First-principles data

M'-type lutetium tantalate, Ta antisite on the Lu site by DD-RSH-CAM => (+/2+) level relative to the valence band maximum 4.60 eV, (+/2+) level's depth below the conduction band minimum 2.35 eV, (0/+) level relative to the valence band maximum 5.57 eV, (0/+) level's depth below the conduction band minimum 1.38 eV, (-/0) level relative to the valence band maximum 5.89 eV, (-/0) level's depth below the conduction band minimum 1.06 eV
Cu2MgSiTe3S (Cm, #8), Cu vacancy by r2SCAN+rVV10 with HSE06 band edges => (-/0) level relative to the valence band maximum 0.06 eV, (-/0) level's depth below the conduction band minimum 1.66 eV
amorphous InGaZnO4, S on O's site, mean over sites by HSE06 (remark: this method failed its lab check; a learned potential made the glass) => (+/2+) level relative to the valence band maximum 2.37 eV, (+/2+) level's depth below the conduction band minimum 0.32 eV, (0/+) level relative to the valence band maximum 0.74 eV, (0/+) level's depth below the conduction band minimum 1.95 eV, (0/2+) level relative to the valence band maximum 1.55 eV, (0/2+) level's depth below the conduction band minimum 1.14 eV
ordered Cd0.25Zn0.75Te (P-43m, #215), N replacing Te by HSE06 => (-/0) level relative to the valence band maximum 0.08 eV, (-/0) level's depth below the conduction band minimum 1.96 eV
BaMgO2 (Cmcm, #63), O vacancy, 4a site at (0, 0, 0) by HSE06 (remark: further charges may be stable) => (+/2+) level relative to the valence band maximum 2.38 eV, (+/2+) level's depth below the conduction band minimum 2.30 eV, (0/+) level relative to the valence band maximum 3.38 eV, (0/+) level's depth below the conduction band minimum 1.30 eV
ordered HgGeAs0.5P1.5 (C2, #5), H interstitial defect by HSE06 => (0/+) level relative to the valence band maximum 0.49 eV, (0/+) level's depth below the conduction band minimum 0.00 eV
Cu2SiSe3 (Cc, #9), Pm replacing Cu, 4a site at (0, 0.09, 0) by HSE06 (remark: further charges may be stable; 4f levels left out) => (0/2+) level relative to the valence band maximum 0.85 eV, (0/2+) level's depth below the conduction band minimum 0.55 eV
CuAu-ordered In0.5Ga0.5P (P-4m2, #115), Si replacing Ga by HSE06 => (0/+) level relative to the valence band maximum 1.75 eV, (0/+) level's depth below the conduction band minimum 0.01 eV
Sr2MgAs2 (Cmc21), interstitial H by DD-RSH-CAM => (-/+) level relative to the valence band maximum 1.03 eV, (-/+) level's depth below the conduction band minimum 1.01 eV
Zn3P2S8 (P-4n2, #118), S antisite on the Zn site, 4h site at (0, 0.5, 0.02) by HSE06 => (0/+) level relative to the valence band maximum 0.18 eV, (0/+) level's depth below the conduction band minimum 3.28 eV, (-/0) level relative to the valence band maximum 1.65 eV, (-/0) level's depth below the conduction band minimum 1.81 eV, (2-/-) level relative to the valence band maximum 1.86 eV, (2-/-) level's depth below the conduction band minimum 1.60 eV
ordered ZnGe0.5Si0.5N2 (I-4, #82), C replacing N by r2SCAN with HSE06 band edges => (-/0) level relative to the valence band maximum 1.81 eV, (-/0) level's depth below the conduction band minimum 2.19 eV
ordered Mg0.25Zn0.75S (P-43m, #215), F replacing S by HSE06 => (-/+) level relative to the valence band maximum 2.86 eV, (-/+) level's depth below the conduction band minimum 0.71 eV
CaAg2O4 (I41/a), Ag vacancy by r2SCAN with HSE06 band edges => (-/0) level relative to the valence band maximum 1.98 eV, (-/0) level's depth below the conduction band minimum 0.50 eV
lithium orthoniobate (Li3NbO4) (I-43m, #217), N replacing O, on the 8c site with fractional coordinates (0.11, 0.11, 0.11) by r2SCAN with HSE06 band edges (remark: further charges may be stable) => (2+/3+) level relative to the valence band maximum 1.45 eV, (2+/3+) level's depth below the conduction band minimum 4.06 eV, (0/2+) level relative to the valence band maximum 1.58 eV, (0/2+) level's depth below the conduction band minimum 3.93 eV, (-/0) level relative to the valence band maximum 2.02 eV, (-/0) level's depth below the conduction band minimum 3.50 eV
AuAlTe2 (Ibam), Pm on Au's site by HSE06 (remark: further charges may be stable; 4f levels left out) => (+/2+) level relative to the valence band maximum 0.98 eV, (+/2+) level's depth below the conduction band minimum 0.42 eV
Ca2Al2Hf2O9 (Pbcn), Si on Al's site by DD-RSH-CAM (remark: further charges may be stable) => (-/+) level relative to the valence band maximum 7.54 eV, (-/+) level's depth below the conduction band minimum 0.96 eV